Calculated properties

| formula | space group | experiment | functional | remark | result |
|---|---|---|---|---|---|
| Rb2P2S6 | #71 | - | HSE | - | clamped-ion dielectric permittivity ε(∞) 3.70; refractive index n 1.92; n_max − n_min 0.218; optical reflectivity at photon energies below E_g 0.100; electronic polarizability α_e 30.2 Å³ per formula unit |
| BaSrNi2O6 | P-6m2 | - | r2SCAN+U | has imaginary modes | clamped-ion dielectric permittivity ε(∞) 5.54; refractive index n 2.35; n_max − n_min 0.695; optical reflectivity at photon energies below E_g 0.163; electronic polarizability α_e 18.1 Å³ per formula unit; maximum polar-mode LO frequency ω_LO 675 cm⁻¹ |
| Na6MnTe4 | P63mc | - | r2SCAN+rVV10 and HSE06 | - | clamped-ion dielectric permittivity ε(∞) 4.50; lattice contribution to the permittivity ε_latt 4.26; refractive index n 2.12; n_max − n_min 0.043; optical reflectivity at photon energies below E_g 0.129; electronic polarizability α_e 42.4 Å³ per formula unit |
| Ba4Nd2Cu2O9 | #118 | - | r2SCAN and PBEsol+U | has imaginary modes | clamped-ion dielectric permittivity ε(∞) 5.58; refractive index n 2.36; n_max − n_min 0.407; optical reflectivity at photon energies below E_g 0.164; electronic polarizability α_e 40.0 Å³ per formula unit; maximum polar-mode LO frequency ω_LO 599 cm⁻¹ |
| BaTmFe4O7 | #4 | - | r2SCAN+U and HSE06 | - | clamped-ion dielectric permittivity ε(∞) 4.40; lattice contribution to the permittivity ε_latt 11.0; refractive index n 2.10; n_max − n_min 0.048; optical reflectivity at photon energies below E_g 0.126; electronic polarizability α_e 22.6 Å³ per formula unit |
| ZnO | #186 | ZnO (hexagonal): refractive index = 2.01 (powder, pigment); ZnO (wurtzite, P63mc): electronic permittivity = 3.7 (298 K); ZnO (zincite, P63mc): size of the birefringence = 0.016 (at 589 nm, uniaxial positive) | HSE | - | clamped-ion dielectric permittivity ε(∞) 3.81; refractive index n 1.95; n_max − n_min 0.012; optical reflectivity at photon energies below E_g 0.104; electronic polarizability α_e 2.73 Å³ per formula unit |
| Mg3CdO4 | Pmmm | - | HSE | - | clamped-ion dielectric permittivity ε(∞) 3.47; refractive index n 1.86; n_max − n_min 0.041; optical reflectivity at photon energies below E_g 0.091; electronic polarizability α_e 8.97 Å³ per formula unit |
| Rb3SiF7 | P4/mbm | - | r²SCAN | - | clamped-ion dielectric permittivity ε(∞) 2.01; lattice contribution to the permittivity ε_latt 4.72; refractive index n 1.42; n_max − n_min 0.007; optical reflectivity at photon energies below E_g 0.030; electronic polarizability α_e 10.8 Å³ per formula unit |
| BP3N6 | P21/c | - | HSE | - | clamped-ion dielectric permittivity ε(∞) 4.16; refractive index n 2.04; n_max − n_min 0.064; optical reflectivity at photon energies below E_g 0.117; electronic polarizability α_e 11.7 Å³ per formula unit |
| BiF5 | #87 | - | r2SCAN and r2SCAN+rVV10 | - | clamped-ion dielectric permittivity ε(∞) 2.61; lattice contribution to the permittivity ε_latt 4.62; refractive index n 1.61; n_max − n_min 0.014; optical reflectivity at photon energies below E_g 0.055; electronic polarizability α_e 7.02 Å³ per formula unit |
| K2BaMo2O8 | R-3m | - | r²SCAN | has imaginary modes | clamped-ion dielectric permittivity ε(∞) 2.94; refractive index n 1.71; n_max − n_min 0.053; optical reflectivity at photon energies below E_g 0.069; electronic polarizability α_e 20.9 Å³ per formula unit; maximum polar-mode LO frequency ω_LO 925 cm⁻¹ |
| K2NiO2 | #139 | - | HSE | - | clamped-ion dielectric permittivity ε(∞) 2.78; refractive index n 1.67; n_max − n_min 0.179; optical reflectivity at photon energies below E_g 0.063; electronic polarizability α_e 8.75 Å³ per formula unit |
| Tl3SbS4 | P-1 | - | HSE | - | clamped-ion dielectric permittivity ε(∞) 7.11; refractive index n 2.67; n_max − n_min 0.069; optical reflectivity at photon energies below E_g 0.207; electronic polarizability α_e 35.3 Å³ per formula unit |
| BaCaGaF7 | #13 | - | r²SCAN | - | clamped-ion dielectric permittivity ε(∞) 2.28; lattice contribution to the permittivity ε_latt 6.66; refractive index n 1.51; n_max − n_min 0.016; optical reflectivity at photon energies below E_g 0.041; electronic polarizability α_e 9.90 Å³ per formula unit |
| W3Se4S2 | P-6m2 | - | HSE | - | clamped-ion dielectric permittivity ε(∞) 10.6; refractive index n 3.25; n_max − n_min 1.389; optical reflectivity at photon energies below E_g 0.280; electronic polarizability α_e 33.3 Å³ per formula unit |
| KAgCO3 | #54 | - | HSE | - | clamped-ion dielectric permittivity ε(∞) 3.05; refractive index n 1.75; n_max − n_min 0.026; optical reflectivity at photon energies below E_g 0.074; electronic polarizability α_e 8.33 Å³ per formula unit |
| Ag2MgSnS4 | #82 | - | r²SCAN | - | clamped-ion dielectric permittivity ε(∞) 5.87; lattice contribution to the permittivity ε_latt 2.53; refractive index n 2.42; n_max − n_min 0.033; optical reflectivity at photon energies below E_g 0.173; electronic polarizability α_e 28.3 Å³ per formula unit |
| Ba6Ru2ON6 | #148 | - | HSE | - | clamped-ion dielectric permittivity ε(∞) 7.37; refractive index n 2.71; n_max − n_min 0.327; optical reflectivity at photon energies below E_g 0.213; electronic polarizability α_e 52.4 Å³ per formula unit |
| Se2S | C2 | - | HSE | - | clamped-ion dielectric permittivity ε(∞) 7.29; refractive index n 2.70; n_max − n_min 0.821; optical reflectivity at photon energies below E_g 0.211; electronic polarizability α_e 12.6 Å³ per formula unit |
| SrMgTe2 | #166 | - | r2SCAN and r2SCAN+rVV10 | - | clamped-ion dielectric permittivity ε(∞) 6.35; lattice contribution to the permittivity ε_latt 8.10; refractive index n 2.52; n_max − n_min 0.020; optical reflectivity at photon energies below E_g 0.187; electronic polarizability α_e 19.1 Å³ per formula unit |
| BaLaMgNbO6 | #216 | - | HSE | - | clamped-ion dielectric permittivity ε(∞) 4.38; refractive index n 2.09; n_max − n_min 0.000; optical reflectivity at photon energies below E_g 0.125; electronic polarizability α_e 16.5 Å³ per formula unit |
| KLaCu2B2Se6 | #147 | - | HSE | - | clamped-ion dielectric permittivity ε(∞) 4.69; frequency of the softest optical mode at the Brillouin-zone center -21 cm⁻¹; highest zone-centre vibrational frequency including the LO shift 763 cm⁻¹ |
| InGeTe3 | R-3 | - | r2SCAN and r2SCAN+rVV10 | - | clamped-ion dielectric permittivity ε(∞) 11.8; lattice contribution to the permittivity ε_latt 6.12; refractive index n 3.43; n_max − n_min 0.695; optical reflectivity at photon energies below E_g 0.301; electronic polarizability α_e 29.7 Å³ per formula unit |
| Y2O2(SO4) | #15 | - | r²SCAN | - | clamped-ion dielectric permittivity ε(∞) 3.51; lattice contribution to the permittivity ε_latt 9.74; refractive index n 1.87; n_max − n_min 0.082; optical reflectivity at photon energies below E_g 0.092; electronic polarizability α_e 11.5 Å³ per formula unit |